First-principles data

Within r²SCAN, a hafnium(III) nitride(20-21) slab (P63/mmc) is found to have a surface energy of 2.22 J/m2.

YTa2Rh3 (P4/mmm) was studied in PET-OMat-S (machine-learned potential), where its lowest optical phonon at the zone centre (negative if imaginary) equals 50.09 cm⁻¹.

Within r²SCAN+rVV10, Au(001) on a MgSiN2(100) substrate (remark: this method failed its lab check) is found to have a work of separation of 1.58 J/m², a work of adhesion (at most twice the metal's surface energy) of 1.58 J/m² and a contact angle of 82 degrees.

BaNiCu2 (R3m) was studied in LDA (VWN), where its density of states within about 0.2 eV of the Fermi level equals 0.564 states/eV per atom and its mean Fermi velocity equals 4.698 10⁵ m/s.

delta-TaN (Fm-3m) was studied in r²SCAN (remark: has imaginary modes), where its most imaginary phonon frequency equals -313 cm-1 and its highest phonon frequency equals 597 cm-1.

CuIn4SnS8 (R3m) was studied in r²SCAN, where its vibrational free energy (50 K) equals 33 meV/atom, its vibrational free energy (100 K) equals 28 meV/atom, its vibrational free energy (200 K) equals 9 meV/atom, its vibrational free energy (298 K) equals -21 meV/atom, its vibrational free energy (600 K) equals -154 meV/atom and its vibrational free energy (1000 K) equals -391 meV/atom.

a Fe2Ge3O8(100) slab (C2/m) was studied in r²SCAN, where its surface ionization energy equals 4.03 eV.

Sr2Pt2Si (C2/c) was studied in r²SCAN, where its shear modulus equals 34.2 GPa, its Young's modulus equals 88.7 GPa, its Poisson ratio equals 0.30, its density equals 8.55 g/cm³, its hydrostatic bulk modulus equals 71.7 GPa and its universal anisotropy index equals 0.35.

Hf2NbGe6 (C222) was studied in r²SCAN, where its unscreened plasma energy of free electrons equals 4.54 eV, its least unscreened plasma energy over polarisations equals 4.32 eV, its lowest plasmon equals 18.65 eV, its sunlight absorbed by an opaque piece equals 41 %, its daylight through a 10 nm film equals 15 % and its width of hyperbolic range equals 0.00 eV.

Within PBEsol, BaSb2Al2O7 (R32) (-2.4% uniaxial strain along [11-20]) (remark: without LO-TO splitting) is found to have a highest zone-center phonon of 967 cm-1.

An aluminum vacancy in Al8SbAs7 (F-43m) (site 16e at 0.13 0.13 0.13) was studied in HSE06 (remark: further charges may be stable), where its zero phonon line (hole capture at charge -2) equals 1.01 eV, its relaxation energy (hole capture at charge -2) equals 0.19 eV, its mean phonon energy (hole capture at charge -2) equals 29 meV, its lower bound on the Huang Rhys factor (hole capture at charge -2) equals 6.3, its classical barrier to nonradiative capture (hole capture at charge -2) equals 0.91 eV and its emission peak if radiative (hole capture at charge -2) equals 0.82 eV.

Within HSE06, K2MgUS4 (P2/m) is found to have a calculated least direct gap of 2.38 eV.